Q: What does DFT-r2SCAN give for the 119Sn Mössbauer spectrum of Cu8In3Sn (R3m)?
A: The isomer shift at Sn nuclei (CaSnO3 or SnO2 standard) is 2.00 mm/s and the ΔEQ(Sn) is 0.02 mm/s.

Task: estimate the DFT-r2SCAN result for tetragonal SrNi2B2N (I4/mmm, no. 139) (remark: metallic, and in good metals electrons carry most of the heat).
Answer: electronic contribution to the thermal conductivity at 300 K (Wiedemann–Franz law) 17 W m⁻¹ K⁻¹, Pugh's ratio B/G 2.08, vl 6.58 km s⁻¹, transverse acoustic velocity 3.56 km s⁻¹, mean acoustic wave velocity 3.97 km s⁻¹, Debye temperature 529 K and minimum phonon thermal conductivity 1.5 W m⁻¹ K⁻¹